Formula & Space group & System & Method & Remark & Result & observed \\
\hline
Sc3RhPtGa3Ge & No. 174 & - & DFT (r2SCAN) & - & bare Drude plasma energy 3.48 eV; smallest eigenvalue of the unscreened plasma frequency tensor 2.73 eV; energy of the lowest-lying plasmon 15.00 eV; solar absorptance of an opaque sample 47 %; VLT (10 nm film) 22 %; width of the hyperbolic region 0.00 eV & - \\
Cs2MoCl6 & Fm-3m & - & r²SCAN+U+rVV10 & - & energy above the convex hull 0.0 meV/atom; volumetric mass density 3.60 g/cm³ & - \\
ordered Cd0.25Zn0.75Se & No. 215 & V_Se & r²SCAN with HSE06 band edges & - & zero-phonon line energy E_ZPL for capture of an electron by the defect with charge +1 1.22 eV; Franck–Condon shift for electron capture at charge +1 1.11 eV; average phonon energy for electron capture in charge state +1 11 meV; Huang–Rhys factor (lower bound) for electron capture in the +1 charge state 103.5; classical energy barrier to non-radiative electron capture by the defect in charge state +1 0.00 eV & - \\
PuReB4 & No. 55 & - & DFT (r2SCAN) & - & largest local spin moment inside an integration sphere 4.30 μB; energy of the most stable non-altermagnetic spin configuration with respect to the most stable altermagnetic one -94 meV per magnetic atom & - \\
CaCr(PO4)2 & P-3 & - & r²SCAN+U & - & effective hole mass parallel to the ab plane 3.4 m_e; hole eff. mass (c direction) 7.8 m_e & - \\
La4Ga6O15 & No. 8 & - & DFT (r2SCAN) & - & hydrostatic charge constant (d_h) 8.6 pC/N; maximum shear-mode piezoelectric charge coefficient 16.9 pC/N; maximum thickness-shear electromechanical coupling coefficient k² 4.7 % & - \\
Sr5TeSe4 & I4/m & at 600 K & r²SCAN+rVV10 & - & 50% quantile of the κ_L-weighted phonon frequency distribution 56 cm⁻¹; 90% quantile of the κ_L-weighted phonon frequency distribution 102 cm⁻¹ & - \\
Ag2Au3 & No. 12 & - & DFT (r2SCAN) & - & maximum ρλ over the transport axes 10.9 ×10⁻¹⁶ Ω m² & - \\
C12H12ClNO5 & P21 & - & r²SCAN+rVV10 & - & average Bader volume of C 8.6 Å3; average Bader volume of H 5.7 Å3; average Bader volume of O 15.9 Å3; average Bader volume of N 13.8 Å3; average Bader volume of Cl 30.9 Å3 & - \\
Mg5Hf2N6 & No. 21 & - & hybrid DFT (HSE06) & - & computed min. direct gap 3.65 eV; volumetric mass density 5.43 g/cm³ & - \\
ThSnN & P4/nmm & - & DFT (r2SCAN) & - & bulk modulus 77 GPa & - \\
Rb2CuCoBr6 & No. 2 & - & r²SCAN+U+rVV10 shifted to the HSE06 gap & - & index of refraction at 32° to the a-axis for a wavelength of 589 nm 2.36; refractive index for 589 nm light polarised at an angle of 32° to the b-axis 2.43; n(589 nm, E ⊥ ab) 2.71 & - \\
chalcopyrite ZnSnAs2 & I-42d & - & DFT (r2SCAN) & - & volumetric mass density 5.48 g/cm³; ΔE vs. competing phases -93 meV/atom; atomization energy per atom 2.88 eV per atom & density 5.53 g/cm³ (chalcopyrite, pycnometric) \\
Sc5PtZn4 & No. 123 & - & DFT (r2SCAN) & - & Fermi-level DOS including spin-orbit effects 0.67 per eV per atom; cohesive energy E_c including the spin-orbit interaction 3.70 eV per atom & - \\
Mo3Co2N & No. 213 & - & DFT (r2SCAN) & - & logarithmic volume derivative of the magnetic moment 1.66; bulk modulus (K) 276 GPa & - \\
W0.75Mo0.25Te2/WSSe heterobilayer & - & - & r²SCAN+rVV10 & - & binding energy E_b 17.55 meV/Å^2; d_int 3.746 angstrom; potential step due to the interface dipole -0.019 eV & - \\
KNaPb2Br6 & R3 & - & DFT (PBEsol) & - & bulk modulus 20 GPa & - \\
monoclinic Pt3Si & - & +1.5% biaxial strain in the (001) plane, other dimensions held & DFT (PBEsol) & - & computed band gap 0.0 eV & - \\
Hf3UN4 & No. 221 & - & DFT (r2SCAN) & - & electronic DOS in a window of about ±0.4 eV centered on the Fermi energy 0.544 states/eV per atom; G_VRH 165.7 GPa; polycrystalline Young's modulus (Hill) 413.1 GPa; maximum zone-centre phonon frequency ω_max of the modelled cell 493.6 cm⁻¹; formation energy referenced to the Fm-3m phases of UN and HfN 28.61 meV/atom; Poisson's ratio (Voigt–Reuss–Hill average) 0.247 & - \\
Y5Ni2Ga & No. 140 & - & DFT (r2SCAN) & - & magnetic moment per atom 0.0 Bohr magnetons per atom & - \\
CaMgCdF6 & P42nm & - & DFT (r2SCAN) & - & average Bader volume of Ca 11.8 Å3; average Bader volume of Mg 4.6 Å3; average Bader volume of Cd 14.6 Å3; average Bader volume of F 15.6 Å3 & - \\
La2Rh4SnSb3 & No. 115 & - & DFT (r2SCAN) & metallic, and in good metals electrons carry most of the heat & K/μ 2.99; v_l 4.46 km s⁻¹; transverse elastic wave velocity v_t 2.14 km s⁻¹; average elastic wave velocity v_m 2.41 km s⁻¹; Debye temperature T_D 257 K; κ_min 0.62 W m-1 K-1 & - \\
Hg3ZrS2Cl6 & No. 14 & - & r²SCAN+rVV10 & - & magnitude of the S quadrupole coupling constant 14.5 MHz; maximum sulfur nuclear quadrupole resonance (NQR) frequency 7.26 MHz & - \\
Gd (elemental gadolinium) & No. 67 & - & DFT (r2SCAN) & - & Im ε_inter at ħω = 3 eV 8.0; Im ε_inter at ħω = 5 eV 5.0 & - \\
Zn4SSe2Te & P-4m2 & - & PET-MAD-S 1.6 (machine-learned potential) & - & lowest optical phonon frequency at Γ (imaginary shown as negative) 57.35 cm⁻¹; isotropic average of the lattice thermal conductivity tensor at 300 K 12.75 W m-1 K-1; lattice thermal conductivity perpendicular to the c axis at 300 K 14.02 W m-1 K-1; c-axis lattice thermal conductivity at 300 K 10.20 W m-1 K-1; directionally averaged lattice thermal conductivity at 300 K without isotope scattering 13.31 W m-1 K-1 & - \\
NiCuAl & Cmcm & - & DFT (r2SCAN) & - & reflectivity (450 nm) 33 %; reflectivity (550 nm) 56 %; reflectivity (633 nm) 65 %; reflectivity (650 nm) 66 % & - \\
fcc Co(111)/orthorhombic SrZnO2(001) stack & - & - & r²SCAN+rVV10 & this method failed a lab check: work of separation & ideal work of separation 1.70 J/m² & - \\
Ba2TaO4 & I4/mmm & -1.6% uniaxial strain along [001] & DFT (PBEsol) & - & electronic DOS in a window of about ±0.2 eV centered on the Fermi energy 0.290 states/eV per atom; strain energy 2.121 meV/atom; axial stress under uniaxial loading (tensile positive) -3.042 GPa & - \\
Pd13Tl9 & No. 164 & neutral V_Pd (site 2 of 4), 44-atom cell, Tl-rich & DFT (r2SCAN) & - & defect formation energy 0.4 eV & - \\
YScPt & P-62m & - & DFT (r2SCAN) & metallic, and in good metals electrons carry most of the heat & K/μ 4.07; v_l 3.93 km s⁻¹; transverse elastic wave velocity v_t 1.69 km s⁻¹; average elastic wave velocity v_m 1.91 km s⁻¹; Debye temperature T_D 201 K; κ_min 0.51 W m-1 K-1 & - \\
K4PaU3O12 & No. 229 & - & r²SCAN+U shifted to the HSE06 gap & - & direct absorption onset at α = 10 μm⁻¹ 5.18 eV; direct absorption coefficient at 589 nm 0.00 per μm; ideal PCE at 0.5 μm absorber thickness (direct transitions only) 0.0 % & - \\
Y2AgCuO4 & No. 187 & - & DFT (r2SCAN) & - & max. thickness-shear k² 0.0 %; maximum effective transverse piezoelectric stress constant of a clamped thin film 0.03 C/m²; largest piezoelectric energy harvesting (PEH) figure of merit 0.01 GPa & - \\